Calculated properties

trigonal HfTa<sub>3</sub>C<sub>2</sub> (space group P-3m1, No. 164) by r²SCAN → cell volume V (Z = 1) 85.26 Å³
cubic LaLuAl<sub>2</sub>O<sub>6</sub> (space group Fm-3m, No. 225) by PBEsol → cell volume V 410.9 Å³, number of atoms in the cell 40
stannite Ag2ZnGeS4 by PET-MAD-S 1.6 (machine-learned potential) → cell volume V (16 atoms) 343.2 Å³
triclinic C<sub>15</sub>H<sub>15</sub>NO<sub>6</sub>S (space group P-1, No. 2) by r2SCAN+rVV10 → cell volume V (76 atoms) 730.4 Å³
BiIn2GaS6 (space group R3) by SevenNet-0 (machine-learned potential) → cell volume V (hexagonal axes, Z = 3) 688.4 Å³
CsRbKNaS2 (space group Pmm2) by r²SCAN → cell volume V (6 atoms) 194.0 Å³
Li4Cr5F30 (space group P-1) by r2SCAN+U+rVV10 → cell volume V (39 atoms) 441.5 Å³, volume per atom 11.32 Å³
hexagonal Nb<sub>4</sub>GaC<sub>3</sub> (space group P6<sub>3</sub>/mmc, No. 194) by r²SCAN → cell volume V 206.0 Å³, number of formula units Z 2
tetragonal LaAgSi (space group I-4m2, No. 119) by r²SCAN → cell volume V (12 atoms) 286.4 Å³
Cs2AgF4 (space group Cmce) by r²SCAN → cell volume V 595.0 Å³, number of formula units Z 4
tetragonal KCuO (space group I4/mmm, No. 139) by SevenNet-l3i5 (machine-learned potential) → cell volume V (24 atoms) 486.4 Å³
hexagonal V<sub>4</sub>AlGeC<sub>2</sub> (space group P-6m2, No. 187) by r²SCAN → cell volume V (Z = 1) 94.32 Å³